First-principles data

crystal; symmetry; case; functional; isomer shift against CaSnO3 or SnO2 (Sn) [mm/s]; quadrupole splitting (Sn) [mm/s]; field gradient Vzz (Sn) [×10²¹ V/m²]; field gradient's asymmetry (Sn)
Li2SnBr6; R-3, no. 148; Sn-119 Moessbauer spectrometry; r2SCAN+rVV10; 1.05; -0.02; 0.21; 0.00